At the r2SCAN meta-GGA level, GaMgPtRu (space group #47) shows an energy above hull of 75 meV/atom, a cohesive energy of 4.68 eV/atom, a states at Fermi level of 0.31 per eV per atom, an unenhanced Sommerfeld coefficient of 2.92 mJ/(mol K²), a density of 11.25 g/cm³ and a formation energy with spin-orbit coupling of -0.526 eV/atom.